B2 YZn (Pm-3m) by DFT-r2SCAN -> vib. free energy (50 K) 20 meV/atom, vib. free energy (100 K) 14 meV/atom, vib. free energy (200 K) -12 meV/atom, vib. free energy (298 K) -50 meV/atom, vib. free energy (600 K) -211 meV/atom, vib. free energy (1000 K) -483 meV/atom
sarcopside-type Co3(PO4)2 (P21/c) by r²SCAN+U -> vib. free energy (50 K) 85 meV/atom, vib. free energy (100 K) 84 meV/atom, vib. free energy (200 K) 77 meV/atom, vib. free energy (298 K) 63 meV/atom, vib. free energy (600 K) -13 meV/atom, vib. free energy (1000 K) -165 meV/atom
HgZnSeS (R3m) by r²SCAN+rVV10 -> vib. free energy (50 K) 26 meV/atom, vib. free energy (100 K) 19 meV/atom, vib. free energy (298 K) -44 meV/atom, vib. free energy (600 K) -200 meV/atom, vib. free energy (1000 K) -466 meV/atom
MgHgS2 (P-4m2) by DFT-r2SCAN -> vib. free energy (50 K) 35 meV/atom, vib. free energy (100 K) 30 meV/atom, vib. free energy (200 K) 9 meV/atom, vib. free energy (298 K) -22 meV/atom, vib. free energy (600 K) -159 meV/atom, vib. free energy (1000 K) -400 meV/atom